First-principles data

## KLiUBr6 (P-31c)
r2SCAN+U results
conduction-band density-of-states effective mass: 14 mₑ
N_C (300 K): 1.3e+21 per cm³
energy difference from the first conduction band to the next with the same spin: 0.00 eV
separation between E_c↑ and E_c↓: 1.01 eV
hole effective mass: 18 mₑ
m_h* (DOS): 13 mₑ

## Sr2GeSe4 (P21/m, #11)
r2SCAN+rVV10 results
conduction-band density-of-states effective mass: 0.91 mₑ
N_C (300 K): 2.2e+19 per cm³
energy difference between the first and second conduction bands: 0.21 eV
hole effective mass: 0.61 mₑ
m_h* (DOS): 0.99 mₑ
effective DOS N_v (T = 300 K): 2.5e+19 per cm³

## NaGa4I5 (I4/m, #87)
r2SCAN+rVV10 results
conduction-band density-of-states effective mass: 0.88 mₑ
N_C (300 K): 2.1e+19 per cm³
energy difference between the first and second conduction bands: 0.41 eV
hole effective mass: 0.47 mₑ
m_h* (DOS): 1.6 mₑ
effective DOS N_v (T = 300 K): 5.2e+19 per cm³

## Dy2GeTaN5 (Cmc21)
DFT (r2SCAN) results
conduction-band density-of-states effective mass: 0.51 mₑ
N_C (300 K): 9e+18 per cm³
energy difference between the first and second conduction bands: 1.07 eV
hole effective mass: 0.87 mₑ
m_h* (DOS): 0.91 mₑ
effective DOS N_v (T = 300 K): 2.2e+19 per cm³

## ordered Cs0.8Rb0.2F (I4/m, #87)
DFT (r2SCAN) results
conduction-band density-of-states effective mass: 0.43 mₑ
N_C (300 K): 7.1e+18 per cm³
energy difference between the first and second conduction bands: 1.06 eV
hole effective mass: 2.4 mₑ
m_h* (DOS): 6.0 mₑ
effective DOS N_v (T = 300 K): 3.7e+20 per cm³

## CsLaTeCl2 (Cmcm)
r2SCAN+rVV10 results
conduction-band density-of-states effective mass: 1.2 mₑ
N_C (300 K): 3.4e+19 per cm³
energy difference between the first and second conduction bands: 1.51 eV
hole effective mass: 11 mₑ
m_h* (DOS): 11 mₑ
effective DOS N_v (T = 300 K): 9.1e+20 per cm³

## CsEr3Se5 (Pnma)
r2SCAN+rVV10 results
conduction-band density-of-states effective mass: 0.81 mₑ
N_C (300 K): 1.8e+19 per cm³
energy difference between the first and second conduction bands: 0.00 eV
hole effective mass: 1.0 mₑ
m_h* (DOS): 1.8 mₑ
effective DOS N_v (T = 300 K): 6e+19 per cm³

## NaCd2GaS4 (I-42m, #121)
DFT (r2SCAN) results
conduction-band density-of-states effective mass: 0.22 mₑ
N_C (300 K): 2.5e+18 per cm³
energy difference between the first and second conduction bands: 1.71 eV
hole effective mass: 0.84 mₑ
m_h* (DOS): 0.81 mₑ
effective DOS N_v (T = 300 K): 1.8e+19 per cm³

## NaTlO2 (R-3m, #166)
DFT (r2SCAN) results
conduction-band density-of-states effective mass: 0.26 mₑ
N_C (300 K): 3.4e+18 per cm³
energy difference between the first and second conduction bands: 4.69 eV
hole effective mass: 2.7 mₑ
m_h* (DOS): 5.3 mₑ
effective DOS N_v (T = 300 K): 3.1e+20 per cm³

## C12H8CdN8 (C2/c, #15)
r2SCAN+rVV10 results
conduction-band density-of-states effective mass: 11 mₑ
N_C (300 K): 9.5e+20 per cm³
energy difference between the first and second conduction bands: 0.06 eV
hole effective mass: 6.7 mₑ
m_h* (DOS): 7.5 mₑ
effective DOS N_v (T = 300 K): 5.2e+20 per cm³

## Mg(VO)4(PO4)4 (P1, #1)
r2SCAN+U results
conduction-band density-of-states effective mass: 6.3 mₑ
N_C (300 K): 3.9e+20 per cm³
energy difference from the first conduction band to the next with the same spin: 0.10 eV
separation between E_c↑ and E_c↓: 0.02 eV
hole effective mass: 8.2 mₑ
m_h* (DOS): 7.9 mₑ

## PrZn3P3 (P63/mmc, #194)
DFT (r2SCAN) results
conduction-band density-of-states effective mass: 1.1 mₑ
N_C (300 K): 2.9e+19 per cm³
energy difference between the first and second conduction bands: 0.03 eV
hole effective mass: 0.44 mₑ
m_h* (DOS): 0.71 mₑ
effective DOS N_v (T = 300 K): 1.5e+19 per cm³